Compound & Space group & System & Functional & Remark & Result & experimental value \\
\hline
Heusler Pd2MnSb & Fm-3m & - & DFT-r2SCAN & - & wavelength (dip in reflectance) 600 nm; reflectance (dip in reflectance) 43 % & - \\
ZnMn2GaO6 & P1 & - & r²SCAN+U & - & electrons per atom (filled shells, Zn 3d) 9.9; band centre from the valence band top (filled shells, Zn 3d) -5.31 eV; electrons per atom (filled shells, Mn 3d) 4.8; band centre from the valence band top (filled shells, Mn 3d) -4.52 eV; electrons per atom (filled shells, Ga 4s) 0.5; band centre from the valence band top (filled shells, Ga 4s) -6.76 eV & - \\
MgAu4Zn2In & R-3m & - & DFT-r2SCAN & - & reflectance (450 nm) 82 %; reflectance (550 nm) 81 %; reflectance (633 nm) 77 %; reflectance (650 nm) 77 % & - \\
4H-ZnS & - & (10-10) surface, half a layer of Zn2S2 termination above ZnS, from the bulk band edges & DFT-HSE06 & - & surface ionization energy 6.88 eV & ZnS (phase not stated): surface ionisation energy = 7.5 eV (photothreshold) \\
PtZnIn2 & P63/mmc & - & DFT-PBEsol & - & lowest optical phonon at the zone centre (negative if imaginary) 34.77 cm⁻¹ & - \\
La2RhGa3 & Fmmm & - & DFT-r2SCAN & - & field gradient Vzz (Rh) 14.8 ×10²¹ V/m²; field gradient's asymmetry (Rh) 0.04 & - \\
MgCoRhSi & F-43m & - & DFT-r2SCAN & - & permittivity at 633 nm (ε1) -0.50; permittivity at 633 nm (ε2) 18 & - \\
ZrTiMoO6 & Pc & - & r²SCAN+U & - & electron mass (at 8° from [10−1]) 0.55 m_e; electron mass (along b) 1.9 m_e; electron mass (at 27° from the normal to the bc plane) 3.4 m_e & - \\
LaRh3GaB & Cmcm & - & DFT-r2SCAN & - & colour CIELAB (L*) 76; colour CIELAB (a*) 0.00; colour CIELAB (b*) -1; colour CIELAB (C*) 1 & - \\
CdZn5SSe5 & P3m1 & neutral V_Zn (site 5 of 5), 36-atom cell, from the pure elements & r²SCAN+D3(BJ) & - & defect formation energy 3.97 eV & - \\
K3GaSe3 & P21/c & - & r²SCAN+rVV10 & - & field gradient Vzz (Ga) 4.82 ×10²¹ V/m²; field gradient's asymmetry (Ga) 0.65; quadrupole coupling size (Ga) 19.9 MHz; highest NQR line (Ga) 10.6 MHz & - \\
film of La3Mo on amorphous SiO2 & - & - & DFT-r2SCAN & a learned potential made the glass & effective work function 3.196 eV; work function of the parted electrode 2.659 eV & - \\
Ag5Co3F12 & P-62m & - & r²SCAN+U & metallic, and in good metals electrons carry most of the heat & bulk over shear modulus 3.76; longitudinal sound speed 3.95 km/s; transverse sound speed 1.75 km/s; mean sound speed 1.98 km/s; Debye temperature 248 K; minimum lattice thermal conductivity 0.74 W/(m K) & - \\
V2SnS4Se2 & P3m1 & - & DFT-HSE06 & - & net moment 0.29 μB/atom & - \\
C13H12ClNO3S & P-1 & - & r²SCAN+rVV10 shifted to the HSE06 gap & - & refractive index at 589 nm (at 60° from a) 1.70; refractive index at 589 nm (at 34° from a) 1.77; refractive index at 589 nm (at 32° from c) 1.95 & - \\
Al6SiTe3O20 & Cmmm & (100) surface & DFT-r2SCAN & - & surface energy 1.23 J/m2 & - \\
film of cubic ZnSe(110) on cubic GaP(110) & - & - & r²SCAN+rVV10 with HSE06 band edges & this method missed its lab check & conduction offset (film less substrate) -0.35 eV & - \\
ThReCl & P-3m1 & - & r²SCAN+rVV10 & - & volume 26.4 Å³/atom & - \\
BaCoRhP2 & I-4m2 & - & OFR2 & doubtful: it includes the strain energy of another functional's geometry & energy of formation -0.93 eV/atom & - \\
MgCdGeTe4 & I-4 & - & DFT-HSE06 & - & calculated least direct gap 1.55 eV; calculated band gap with spin-orbit coupling 1.25 eV & - \\
MgZn7Te8 & F-43m & - & r²SCAN+rVV10 & - & density 5.42 g/cm³; energy above competing phases 11 meV/atom; cohesive energy 2.69 eV/atom & - \\
Mg2MnN3 & Cmc2_1 & - & DFT-HSE06 & - & calculated band gap 1.85 eV & - \\
RhZnSb & F-43m & - & MVS & - & density of states within about 0.2 eV of the Fermi level 0.481 states/eV per atom; mean Fermi velocity 8.701 10⁵ m/s & - \\
YZn3N3 & P6_3/mmc & conduction-band electrons & r²SCAN + SOC & - & Seebeck coefficient at 600 K (doping 1e+18 per cm³) -356 μV/K; Seebeck coefficient at 600 K (doping 1e+19 per cm³) -174 μV/K; Seebeck coefficient at 600 K (doping 1e+20 per cm³) -57 μV/K & - \\